When LaZn3Ga3 (space group P2_1/m) is calculated with DFT (r2SCAN), the elastic tensor component C46 is -9.0 GPa.
We ran DFT (r2SCAN) on LaYMg17 (space group R3m) and found that its 5d orbital population per La atom (occupied states) is 3.1, its occupied La 5d band center relative to the Fermi level is -1.17 eV, its 4f orbital population per La atom (occupied states) is 0.1, its occupied La 4f band center relative to the Fermi level is -0.81 eV, its 4d orbital population per Y atom (occupied states) is 2.7 and its occupied Y 4d band center relative to the Fermi level is -1.09 eV.
When YIr2Zn (space group R3m) (on the lattice of YCo2Zn) is calculated with PET-OMat-S (machine-learned potential), the lowest optical phonon frequency at Γ (imaginary shown as negative) is 98.32 cm^-1.
When CaMnTi(PO4)3 (space group Cc) (at 300 K) is calculated with r2SCAN+U, the percentage ratio of third-order to harmonic forces under classical thermal sampling is 13.
We ran DFT (r2SCAN) on Gd2Ni12As7 (space group P-6) and found that its elastic tensor component C11 is 240 GPa, its elastic tensor component C12 is 132 GPa, its elastic tensor component C13 is 111 GPa, its elastic tensor component C33 is 231 GPa and its elastic tensor component C44 is 46.9 GPa.
We ran DFT (r2SCAN) on IrIn3 (space group Pnma) and found that its Fermi-level density of states g(EF) in the presence of SOC is 0.36 per eV per atom.
When BiN3S4Cl4 (space group P-1) is calculated with r2SCAN+rVV10, the elastic tensor component C11 is 30.4 GPa, the elastic tensor component C12 is 6.0 GPa, the elastic tensor component C13 is 11.8 GPa, the elastic tensor component C22 is 25.9 GPa, the elastic tensor component C23 is 9.5 GPa and the elastic tensor component C33 is 26.1 GPa.
When KNaSr2Cl6 (space group R3) is calculated with HSEsol, the calculated Eg is 6.53 eV.
When spinel Ni3O4 is calculated with r2SCAN+U, the absorption cross section per particle volume (C_abs/V) for a small sphere immersed in water, 400 to 700 nm is 27 μm²/μm³ and the absorption cross section per particle volume (C_abs/V) for a small sphere immersed in water, 700 to 1350 nm is 11 μm²/μm³.
We ran r2SCAN+rVV10 on Sb2F7 (space group P2_1/m) and found that its electron effective mass me* along the b direction is 1.8 m_e, its electron effective mass along a direction 16° from [001] is 2.5 m_e and its electron effective mass at 16° from the normal to the bc plane is 5.8 m_e.
We ran DFT (r2SCAN) on RbNa2AgF8 (space group P-1) and found that its modulus of the sodium nuclear quadrupole coupling e²Qq/h is 2.47 MHz, its highest ν_NQR(Na) is 1.26 MHz, its EFG tensor eigenvalue Vzz for Ag is -17.9 ×10²¹ V/m² and its asymmetry parameter η of the Ag EFG tensor is 0.10.
We ran DFT (r2SCAN) on Mg2Pd3Pt (space group Cmmm) and found that its EFG tensor eigenvalue Vzz for Mg is 0.23 ×10²¹ V/m², its asymmetry parameter η of the Mg EFG tensor is 0.82, its modulus of the magnesium nuclear quadrupole coupling e²Qq/h is 1.12 MHz and its highest ν_NQR(Mg) is 0.305 MHz.
We ran r2SCAN+rVV10 on Cs2Y2Bi2S (space group I4/mmm) and found that its Y 4d projected DOS at the Fermi level (states/eV per Y atom) is 0.11, its Bi 6s projected DOS at the Fermi level (states/eV per Bi atom) is 0.005, its Bi 6p projected DOS at the Fermi level (states/eV per Bi atom) is 0.75 and its S 3p projected DOS at the Fermi level (states/eV per S atom) is 0.052.
When a configurationally random alloy of BaMoxW1−xO4 (x = 0.9) (space group I4_1/a) is calculated with DFT (r2SCAN), the enthalpy of formation is -2.77 eV atom⁻¹.
When n-type conduction in SiSeS (space group Ima2) is calculated with HSE06 with spin–orbit coupling, the maximum PF/τ at 300 K is 5.4 ×10¹⁰ W/(m K² s), the maximum PF/τ at 600 K is 14 ×10¹⁰ W/(m K² s) and the maximum PF/τ at 900 K is 26 ×10¹⁰ W/(m K² s).
We ran r2SCAN shifted to the HSE06 gap on K2NaGa3F12 (space group R-3m) and found that its n∞ is 1.39, its electronic dielectric constant is 1.92, its index of refraction n for 589 nm light is 1.39, its zero-frequency electronic birefringence Δn(0) is 0.007, its optical birefringence at 589 nm is 0.008 and its Abbe number (νd) is 100.
When BeZrIrAl (space group F-43m) is calculated with rSCAN, the electron effective mass is 1.30 m_e.
We ran r2SCAN+rVV10 on Na2Pb3PaSe6 (space group C2/m) and found that its 6s orbital population per Pb atom (occupied states) is 2.0, its Pb 6s-band center vs. VBM (occupied states) is -8.09 eV, its 6p orbital population per Pb atom (occupied states) is 1.5, its 6d orbital population per Pa atom (occupied states) is 2.4, its 5f orbital population per Pa atom (occupied states) is 1.8 and its Pa 5f-band center vs. VBM (occupied states) is -0.96 eV.
We ran r2SCAN with HSE06 band edges on amorphous HfO2 with a crystalline AgNi metal gate, with 2 O/nm² at the interface (remark: a learned potential made the glass; doubtful) and found that its hole injection barrier is 2.984 eV.
We ran r2SCAN shifted to the HSE06 gap on AgSn4(PO4)6 (space group P-1) and found that its calculated absorption onset relative to the band gap is 0.13 eV, its direct absorption onset at α = 10 μm⁻¹ is 1.40 eV, its absorption coefficient at 589 nm from direct transitions is 6.3 per μm and its limiting efficiency of a 0.5-micrometre-thick solar cell based on the direct absorption spectrum is 28.0 %.
When Ca2Pt4P3 (space group I-4m2) is calculated with DFT (r2SCAN), the Fermi-level density of states g(EF) in the presence of SOC is 0.55 per eV per atom and the atomisation energy per atom including spin-orbit effects is 4.92 eV atom⁻¹.
When Ni2Te3O8 (space group C2/c) is calculated with r2SCAN+U, the m* of holes at 2° from the c-axis is 3.5 m_e, the b-axis hole effective mass is 3.6 m_e and the effective mass of holes at 2° to the bc-plane normal is 11 m_e.
When Sc6Sn2O (space group Fm-3m) is calculated with DFT (r2SCAN), the bulk modulus is 85 GPa.
We ran DFT (r2SCAN) on CaZrZn2 (space group P4/mmm) and found that its elastic tensor component C11 is 96.2 GPa, its elastic tensor component C12 is 58.0 GPa, its elastic tensor component C13 is 43.8 GPa, its elastic tensor component C33 is 112 GPa, its elastic tensor component C44 is 42.2 GPa and its elastic tensor component C66 is 67.8 GPa.
We ran r2SCAN with spin–orbit coupling on LiBeSb (space group P6_3mc) (remark: The undoped crystal's own electrons and holes change the coefficient by 10 μV/K or more up to 10¹⁸ per cm³ at 900 K, and the second set's often at heavier doping and lower temperature too. Those values hang on the gap, and on giving electrons and holes the same relaxation time. r2SCAN usually makes a gap too narrow. HSE06 gives these bands a gap of 1.12 eV) and found that its undoped electrical conductivity over relaxation time at 600 K is 0.00086 ×10¹⁸ per Ω m s and its undoped electrical conductivity over relaxation time at 900 K is 0.035 ×10¹⁸ per Ω m s.
We ran r2SCAN with HSE06 band edges on Si incorporated on the N sublattice (SiN) in Ba4TiN4 (space group P-1) (site 2i at 0.08 0.64 0.14) and found that its E_ZPL (hole capture, initial charge -1) is 0.84 eV, its Franck–Condon shift for hole capture at charge -1 is 0.30 eV, its ⟨ħω⟩ (h⁺ capture, initial q = -1) is 36 meV, its Huang–Rhys factor S (lower bound, hole capture, q = -1) is 8.3, its classical hole capture barrier (q = -1) is 0.24 eV and its emission maximum assuming radiative hole capture by a center of charge -1 is 0.54 eV.
We ran EAM (force field) on MoSi2-type Au2Al (+3% biaxial strain in the (110) plane) and found that its lowest optical phonon frequency at Γ (imaginary shown as negative) is 77.71 cm^-1.
When NaSn2As3 (space group Cmc2_1) is calculated with r2SCANh, the calculated Eg is 1.12 eV.
We ran DFT (r2SCAN) on TaVW4 (space group P4/mmm) and found that its width of the photon-energy range with hyperbolic dispersion is 0.00 eV and its ⟨ε2^inter⟩ (800–2500 nm) is 39.
We ran DFT (r2SCAN) on RhIrPt (space group P3m1) and found that its interband ε2 at 0.5 eV is 205, its interband ε2 at 0.75 eV is 117, its interband ε2 at 1 eV is 68, its interband ε2 at 1.25 eV is 52, its interband ε2 at 1.5 eV is 41 and its interband ε2 at 2 eV is 28.
When Cd2HfSnO6 (space group R3) (+3% biaxial strain in the (0001) plane) is calculated with WC, the calculated minimum direct band gap is 1.636 eV.
We ran DFT (r2SCAN) on K2ZnSi4O10 (space group P2_12_12_1) and found that its average Bader charge of K is 0.89 e, its average Bader charge of Zn is 1.34 e, its average Bader charge of Si is 3.33 e and its average Bader charge of O is -1.65 e.